Simulation summary

We ran r2SCAN + SOC on conduction electrons in tetragonal K2SnCl6 and found that its Seebeck coefficient (1e+18 cm⁻³ doping, 600 K) is -522 μV/K, its Seebeck coefficient (1e+19 cm⁻³ doping, 600 K) is -325 μV/K and its Seebeck coefficient (1e+20 cm⁻³ doping, 600 K) is -147 μV/K.